Simulation summary

formula	space group	method	result
monoclinic BaMoN3	C2/m	r²SCAN	nearest neighbours (N–N) 1.31 Å; nearest neighbours (Mo–N) 1.76 Å; nearest neighbours (Ba–N) 2.66 Å
W2Mo3	I4/mmm	r²SCAN	nearest neighbours (W–Mo) 2.73 Å
orthorhombic Nb2Ni2GeSi	Pmc21	r²SCAN	nearest neighbours (Ni–Si) 2.28 Å; nearest neighbours (Ni–Ge) 2.35 Å; nearest neighbours (Nb–Si) 2.63 Å
hexagonal LuRu3B2	P6/mmm	r²SCAN	nearest neighbours (Ru–B) 2.17 Å; nearest neighbours (Lu–Lu) 3.01 Å
Ba8In8O19	Cm	r²SCAN	nearest neighbours (In–O) 2.04 Å; nearest neighbours (Ba–O) 2.64 Å
orthorhombic K2PdTe2	Immm	r2SCAN+rVV10	nearest neighbours (Pd–Te) 2.66 Å; nearest neighbours (K–Te) 3.50 Å
MgRh2Ir	Imm2	r²SCAN	nearest neighbours (Mg–Rh) 2.63 Å; nearest neighbours (Rh–Ir) 2.67 Å
orthorhombic LaTiN2	Pmmn	r²SCAN	nearest neighbours (Ti–N) 1.97 Å; nearest neighbours (La–N) 2.52 Å